First-principles data

1. W2IrRu [Cmmm]: r2SCAN meta-GGA frequency of the lowest Γ-point optical mode (negative values denote imaginary frequencies) 77.44 1/cm, isotropically averaged linear thermal expansion coefficient (TEC) at 300 K 6.443 ×10⁻⁶ K⁻¹, mode-averaged Grüneisen parameter at T = 300 K 2.437, heat capacity at 300 K under constant pressure 98.92 J/(mol K), entropy at 298.15 K 143.72 J/(mol K)
2. F2HLi3 [C2/c]: DFT (PBEsol) (remark: doubtful) isotropically averaged linear thermal expansion coefficient (TEC) at 300 K 31.06 ×10⁻⁶ K⁻¹, mode-averaged Grüneisen parameter at T = 300 K 1.486, heat capacity at 300 K under constant pressure 111.48 J/(mol K), entropy at 298.15 K 88.80 J/(mol K)
3. HfTa4Nb3 intermetallic [P4/mmm]: r2SCAN meta-GGA E_hull 61 meV/atom, cohesion energy 7.13 eV/atom, Fermi-level density of states 1.38 per eV per atom, bare Sommerfeld coefficient 26.08 mJ/(mol K²), theoretical density 13.23 g/cm3, SOC-corrected formation energy 0.051 eV/atom
4. Ga2CrTe4 (gallium chromium telluride) [P-3m1]: r2SCAN+rVV10, harmonic upper-to-lower edge frequency ratio of the lowest phonon band gap (r2SCAN, 1 if no gap) 1.2, r2SCAN ZPE 23.2 meV/atom, lattice vibrational entropy (r2SCAN, T = 298 K) 298.2 J/(mol K)
5. Ti3Pt intermetallic [Pm-3n], (111) in-plane biaxial strain of -2%: PBEsol+DMFT γ_el 14.096 mJ/(mol K²)
6. Pt2Zn3Al intermetallic [Fd-3m]: r2SCAN meta-GGA E_hull 49 meV/atom, cohesion energy 3.84 eV/atom, Fermi-level density of states 0.31 per eV per atom, bare Sommerfeld coefficient 4.38 mJ/(mol K²), theoretical density 11.1 g/cm3, SOC-corrected formation energy -0.596 eV/atom
7. Hf3Al3N (hafnium aluminum nitride) [Fd-3m]: r2SCAN meta-GGA E_hull 37 meV/atom, cohesion energy 5.82 eV/atom, Fermi-level density of states 0.41 per eV per atom, bare Sommerfeld coefficient 6.72 mJ/(mol K²), theoretical density 9.41 g/cm3, SOC-corrected formation energy -0.875 eV/atom
8. 1T-PtS2 [P-3m1]: r2SCAN+rVV10 vibrational contribution to the entropy at 50 K 6.9 J/(mol K), vibrational contribution to the entropy at 100 K 20.7 J/(mol K), vibrational contribution to the entropy at 200 K 50.7 J/(mol K), vibrational contribution to the entropy at 298 K 75.0 J/(mol K), vibrational contribution to the entropy at 600 K 123.6 J/(mol K), vibrational contribution to the entropy at 1000 K 161.1 J/(mol K); vs measured: standard entropy 74.68 J/(mol K) (298 K)
9. ThNp2F11 (thorium neptunium fluoride) [Ibam]: r2SCAN+U E_hull 64 meV/atom, Fermi-level density of states 0.37 per eV per atom, bare Sommerfeld coefficient 12.2 mJ/(mol K²), theoretical density 5.94 g/cm3, total DOS at the Fermi energy calculated with SOC 0.41 per eV per atom
10. NaBaBO3 [C2/m]: r2SCAN+rVV10, harmonic upper-to-lower edge frequency ratio of the lowest phonon band gap (r2SCAN, 1 if no gap) 1.64, r2SCAN ZPE 78.0 meV/atom, lattice vibrational entropy (r2SCAN, T = 298 K) 130.8 J/(mol K)
11. La2Cu2Se5 (lanthanum copper selenide) [P42/m]: PBEsol+DMFT γ_el 9.234 mJ/(mol K²)
12. TaW8Mo3 [C2/m]: r2SCAN meta-GGA E_hull 21 meV/atom, cohesion energy 7.41 eV/atom, Fermi-level density of states 0.34 per eV per atom, bare Sommerfeld coefficient 9.7 mJ/(mol K²), theoretical density 16.78 g/cm3, SOC-corrected formation energy -0.025 eV/atom
13. La3RhC4 [C2/m]: r2SCAN meta-GGA E_hull 34 meV/atom, cohesion energy 6.37 eV/atom, Fermi-level density of states 0.23 per eV per atom, bare Sommerfeld coefficient 4.24 mJ/(mol K²), theoretical density 6.61 g/cm3
14. BaRhZn2 intermetallic [R-3m]: r2SCAN meta-GGA E_hull 23 meV/atom, cohesion energy 2.98 eV/atom, Fermi-level density of states 0.47 per eV per atom, bare Sommerfeld coefficient 4.44 mJ/(mol K²), theoretical density 6.56 g/cm3
15. ScIrPdGa intermetallic [I-4m2]: r2SCAN meta-GGA E_hull 21 meV/atom, cohesion energy 5.39 eV/atom, Fermi-level density of states 0.25 per eV per atom, bare Sommerfeld coefficient 2.40 mJ/(mol K²), theoretical density 11.13 g/cm3, SOC-corrected formation energy -0.854 eV/atom
16. Ni2Cu2Zn7 [Imm2]: r2SCAN meta-GGA E_hull 60 meV/atom, cohesion energy 2.61 eV/atom, Fermi-level density of states 0.30 per eV per atom, bare Sommerfeld coefficient 7.7 mJ/(mol K²), theoretical density 8.26 g/cm3
17. Nb5VRh2 [P-4m2]: r2SCAN meta-GGA E_hull 29 meV/atom, cohesion energy 6.26 eV/atom, Fermi-level density of states 0.57 per eV per atom, bare Sommerfeld coefficient 10.80 mJ/(mol K²), theoretical density 9.08 g/cm3
18. Y3Zr3TaN8 (yttrium zirconium tantalum nitride) [R-3m]: r2SCAN meta-GGA E_hull 41 meV/atom, cohesion energy 6.86 eV/atom, Fermi-level density of states 0.16 per eV per atom, bare Sommerfeld coefficient 5.7 mJ/(mol K²), theoretical density 6.82 g/cm3, SOC-corrected formation energy -1.817 eV/atom
19. BaCo2Ga3 [Cmcm]: r2SCAN meta-GGA E_hull 46 meV/atom, cohesion energy 3.64 eV/atom, Fermi-level density of states 0.51 per eV per atom, bare Sommerfeld coefficient 7.20 mJ/(mol K²), theoretical density 7.15 g/cm3
20. Ti3ZnN (titanium zinc nitride) [Cmcm]: r2SCAN meta-GGA vibrational contribution to the entropy at 50 K 4.5 J/(mol K), vibrational contribution to the entropy at 100 K 24.5 J/(mol K), vibrational contribution to the entropy at 200 K 72.0 J/(mol K), vibrational contribution to the entropy at 298 K 111.0 J/(mol K), vibrational contribution to the entropy at 600 K 189.5 J/(mol K), vibrational contribution to the entropy at 1000 K 251.5 J/(mol K)
21. Sr3Mg2Al4 intermetallic [C2/m]: r2SCAN meta-GGA E_hull 72 meV/atom, cohesion energy 2.74 eV/atom, Fermi-level density of states 0.47 per eV per atom, bare Sommerfeld coefficient 9.90 mJ/(mol K²), theoretical density 2.68 g/cm3
22. BaCa2Mg2In2 intermetallic [R-3m]: r2SCAN meta-GGA E_hull 20 meV/atom, cohesion energy 2.44 eV/atom, Fermi-level density of states 0.30 per eV per atom, bare Sommerfeld coefficient 5.04 mJ/(mol K²), theoretical density 3.55 g/cm3
23. LaO6Sb2 [P-31m]: r2SCAN meta-GGA E_hull 153 meV/atom, cohesion energy 4.97 eV/atom, Fermi-level density of states 0.25 per eV per atom, bare Sommerfeld coefficient 5.22 mJ/(mol K²), theoretical density 5.96 g/cm3, SOC-corrected formation energy -2.067 eV/atom
24. CoGeRuO6 [P-31c]: r2SCAN+U C_v(50 K) 17.1 J/(mol K), C_v(100 K) 56.7 J/(mol K), C_v(200 K) 126.0 J/(mol K), C_v(298 K) 165.6 J/(mol K), C_v(600 K) 206.1 J/(mol K), C_v(1000 K) 217.8 J/(mol K)
25. glassy Ge5Si7Te61Se27 (at.%): r2SCAN+rVV10 (remark: a learned potential made the glass) phonon entropy at 300 K 5.63 k_B per atom, energy of zero-point motion 22.7 meV/atom
26. HfCrN (hafnium chromium nitride) [P4/nmm], (100) facet, 9.3 Å thin film: PBEsol+DMFT γ_el 12.198 mJ/(mol K²)
27. CuCo2O4 (copper cobalt oxide) [Imma]: r2SCAN+U Fermi-level density of states 0.011 per eV per atom, bare Sommerfeld coefficient 0.21 mJ/(mol K²), theoretical density 5.95 g/cm3
28. Ge3N4 [P31c]: r2SCAN, quasi-harmonic to first order, at constant pressure, with the electrons' part, if any heat capacity at constant pressure at 300 K (r2SCAN) 114.8 J/(mol K)
29. MgPd2Cu2 intermetallic [C2/m]: r2SCAN meta-GGA E_hull 84 meV/atom, cohesion energy 3.84 eV/atom, Fermi-level density of states 0.34 per eV per atom, bare Sommerfeld coefficient 4.00 mJ/(mol K²), theoretical density 8.69 g/cm3
30. russellite Bi2O6W: r2SCAN meta-GGA C_v(50 K) 45.0 J/(mol K), C_v(100 K) 89.1 J/(mol K), C_v(200 K) 147.6 J/(mol K), C_v(298 K) 177.3 J/(mol K), C_v(600 K) 208.8 J/(mol K), C_v(1000 K) 218.7 J/(mol K)
31. MgPtZn2 [Pnma]: r2SCAN meta-GGA E_hull 23 meV/atom, cohesion energy 3.11 eV/atom, Fermi-level density of states 0.35 per eV per atom, bare Sommerfeld coefficient 3.28 mJ/(mol K²), theoretical density 8.64 g/cm3, SOC-corrected formation energy -0.512 eV/atom
32. CuIn5S8 (copper indium sulfide) [C2]: r2SCAN meta-GGA C_v(50 K) 109 J/(mol K), C_v(100 K) 199 J/(mol K), C_v(200 K) 290 J/(mol K), C_v(298 K) 319 J/(mol K), C_v(600 K) 342 J/(mol K), C_v(1000 K) 346 J/(mol K)